Computed values

[DFT-r2SCAN] Ag2GaBS4 (No. 82): phonon entropy at 50 K = 39.2 J/(mol K), phonon entropy at 100 K = 91.2 J/(mol K), phonon entropy at 200 K = 176.8 J/(mol K), phonon entropy at 298 K = 240.8 J/(mol K), phonon entropy at 600 K = 368.8 J/(mol K), phonon entropy at 1000 K = 468.0 J/(mol K)
[DFT-r2SCAN] EuOsIrSi2 (No. 119): ΔE_hull = 0.0 meV per atom, E_coh = 6.22 eV/atom, density of states at the Fermi energy = 0.62 per eV per atom, γ_band = 7.30 mJ/(mol K²), density = 11.36 g/cm³, spin-orbit-corrected formation energy per atom = -0.856 eV/atom
[PBEsol+DMFT] HfZrTiIn (No. 47): electronic specific-heat coefficient γ = 9.604 mJ/(mol K²)
[DFT-r2SCAN] CaZn2Al2 (No. 139): ΔE_hull = 0.0 meV per atom, E_coh = 2.78 eV/atom, density of states at the Fermi energy = 0.34 per eV per atom, γ_band = 4.00 mJ/(mol K²), density = 3.93 g/cm³
[r2SCAN+rVV10] Ga4BiAs3 (No. 38): phonon entropy at 50 K = 39.2 J/(mol K), phonon entropy at 100 K = 104.8 J/(mol K), phonon entropy at 200 K = 211.2 J/(mol K), phonon entropy at 298 K = 284.0 J/(mol K), phonon entropy at 600 K = 419.2 J/(mol K), phonon entropy at 1000 K = 520.0 J/(mol K)
[PBEsol+DMFT] Ti4Ta3CrN6 (No. 12): electronic specific-heat coefficient γ = 26.89 mJ/(mol K²)
[DFT-r2SCAN] BiSc6O12 (No. 148): ΔE_hull = 73 meV per atom, E_coh = 6.33 eV/atom, density of states at the Fermi energy = 0.38 per eV per atom, γ_band = 17.1 mJ/(mol K²), density = 4.98 g/cm³, spin-orbit-corrected formation energy per atom = -3.123 eV/atom
[r2SCAN+rVV10] Ti3SbS8 (R-3m): ΔE_hull = 51 meV per atom, E_coh = 4.67 eV/atom, density of states at the Fermi energy = 0.26 per eV per atom, γ_band = 7.3 mJ/(mol K²), density = 3.43 g/cm³, spin-orbit-corrected formation energy per atom = -1.153 eV/atom
[r2SCAN+rVV10] CaY2Te4 (No. 74): phonon entropy at 50 K = 46.2 J/(mol K), phonon entropy at 100 K = 122.5 J/(mol K), phonon entropy at 200 K = 228.2 J/(mol K), phonon entropy at 298 K = 294.7 J/(mol K), phonon entropy at 600 K = 415.1 J/(mol K), phonon entropy at 1000 K = 504.0 J/(mol K)
[DFT-r2SCAN] SrCaF2 (R-3m): phonon entropy at 50 K = 10.8 J/(mol K), phonon entropy at 100 K = 39.2 J/(mol K), phonon entropy at 200 K = 89.6 J/(mol K), phonon entropy at 298 K = 125.2 J/(mol K), phonon entropy at 600 K = 192.4 J/(mol K), phonon entropy at 1000 K = 242.8 J/(mol K)
[DFT-r2SCAN] Sc2Ni3Cu (No. 194): ΔE_hull = 0.0 meV per atom, E_coh = 4.75 eV/atom, density of states at the Fermi energy = 0.51 per eV per atom, γ_band = 7.20 mJ/(mol K²), density = 6.66 g/cm³
[r2SCAN+rVV10, harmonic, at constant volume] TaSe3 (P21/m): harmonic heat capacity CV at 298 K (r2SCAN) = 94.4 J/(mol K)
[DFT-r2SCAN] LaRh4Sn (No. 216): ΔE_hull = 137 meV per atom, E_coh = 5.25 eV/atom, density of states at the Fermi energy = 0.85 per eV per atom, γ_band = 11.94 mJ/(mol K²), density = 10.37 g/cm³, spin-orbit-corrected formation energy per atom = -0.427 eV/atom
[DFT-r2SCAN] TaCrB4 (No. 71): ΔE_hull = 51 meV per atom, E_coh = 6.55 eV/atom, density of states at the Fermi energy = 0.23 per eV per atom, γ_band = 3.18 mJ/(mol K²), density = 8.82 g/cm³, spin-orbit-corrected formation energy per atom = -0.511 eV/atom
[r2SCAN+rVV10] glassy Se-Sb-As (25 at.% Sb and 14 at.% As, balance Se) (remark: a learned potential made the glass): S_vib(300 K) = 5.30 k_B per atom, zero-point energy per atom = 23.2 meV per atom
[DFT-r2SCAN] Y2Pd3CuGe4 (No. 115): ΔE_hull = 42 meV per atom, E_coh = 4.72 eV/atom, density of states at the Fermi energy = 0.39 per eV per atom, γ_band = 9.2 mJ/(mol K²), density = 7.85 g/cm³